First-principles data

ScMoN2 (P6_3/mmc)
functional: r2SCAN+rVV10
net magnetic moment μ: 0.00 μ_B/atom

Ba2MnZn2As2O2 (I4/mmm)
functional: r2SCAN meta-GGA
remark: the magnetic order is undecided
net magnetic moment μ: 0.00 μ_B/atom

K2AlNbO5 (P6_3/mmc)
functional: r2SCAN meta-GGA
net magnetic moment μ: 0.00 μ_B/atom

MnSeS (Pmn2_1)
functional: r2SCAN meta-GGA
net magnetic moment μ: 0.00 μ_B/atom

AlNbO4 (Cmc2_1)
functional: r2SCAN meta-GGA
net magnetic moment μ: 0.00 μ_B/atom

LiMg6Ga (Amm2)
functional: r2SCAN meta-GGA
net magnetic moment μ: 0.00 μ_B/atom

HfOBr2 (P6_3/mmc)
functional: r2SCAN+rVV10
net magnetic moment μ: 0.00 μ_B/atom

CeHg2O2F4 (P-3m1)
functional: r2SCAN+rVV10
net magnetic moment μ: 0.00 μ_B/atom

Cu2GaAlTe4 (I-4)
functional: HSE06 hybrid DFT
net magnetic moment μ: 0.00 μ_B/atom

KIO3 (Cc)
functional: r2SCAN+rVV10
net magnetic moment μ: 0.00 μ_B/atom

HfO2 (Pmn2_1)
functional: PBE0
net magnetic moment μ: 0.00 μ_B/atom

Cs2AgTaS4 (C2)
functional: HSEsol
net magnetic moment μ: 0.00 μ_B/atom

TlInO2Br2 (P2/c)
functional: r2SCAN+rVV10
net magnetic moment μ: 0.00 μ_B/atom

LaMgCo2Ni2 (Imm2)
functional: r2SCAN meta-GGA
net magnetic moment μ: 0.53 μ_B/atom

B2CS (P-4m2)
functional: r2SCAN meta-GGA
net magnetic moment μ: 0.00 μ_B/atom

Sc2NH2 (P-3m1)
functional: r2SCAN meta-GGA
net magnetic moment μ: 0.00 μ_B/atom